{"compound": "InGaZnO4 (IGZO)", "space_group": "#10", "system": "Al-for-Zn substitution paired with a N-for-O substitution, an ordered alloy", "method": "r2SCAN", "binding energy for Al_{Zn}^+ + N_{O}^0 ⇌ (Al_{Zn}-N_{O})^+ (positive means attraction) [eV]": -0.05, "binding energy for Al_{Zn}^+ + N_{O}^- ⇌ (Al_{Zn}-N_{O})^0 (positive means attraction) [eV]": 0.75}
{"compound": "CsRb2TaTe4", "space_group": "#121", "method": "r2SCAN", "average volume per atom [A^3/atom]": 45.5}
{"compound": "BaGa4O7", "space_group": "Pmn21", "system": "Pr on Ba's site", "method": "HSE06", "remark": "4f levels left out", "donor level (+/0) above Ev [eV]": 4.55, "donor ionization energy (+/0) [eV]": 0.03}
{"compound": "Sr2Au2Zn3Si3", "space_group": "#5", "method": "vdW-DF", "formation energy per atom [eV atom⁻¹]": -0.35}
{"compound": "ordered InAs0.875P0.125", "space_group": "#216", "system": "As-on-In antisite, site 16e at 0.13 0.13 0.13", "method": "r2SCAN+rVV10 with HSE06 band edges", "remark": "further charges may be stable", "donor level (+/0) above Ev [eV]": 0.53, "donor ionization energy (+/0) [eV]": 0.00}
{"compound": "Sr4MgFe3O12", "space_group": "#229", "method": "r2SCAN", "magnetization M [μB/atom]": 0.51}
{"compound": "ordered CdSe0.25S0.75", "space_group": "#31", "system": "p-type conduction", "method": "r2SCAN+SOC", "Seebeck coefficient at room temperature and a carrier concentration of 1e+18 cm⁻³ [μV K⁻¹]": 541, "Seebeck coefficient at room temperature and a carrier concentration of 1e+19 cm⁻³ [μV K⁻¹]": 346, "Seebeck coefficient at room temperature and a carrier concentration of 1e+20 cm⁻³ [μV K⁻¹]": 171, "Seebeck coefficient at room temperature and a carrier concentration of 1e+21 cm⁻³ [μV K⁻¹]": 69}
{"compound": "BaIr2PdGa4", "space_group": "#166", "system": "neutral vacancy on the Ga sublattice (13-fold site), 32-atom cell, from the pure elements", "method": "SG4", "remark": "doubtful: it includes the strain energy of another functional's geometry", "formation energy E_f [eV]": 2.43}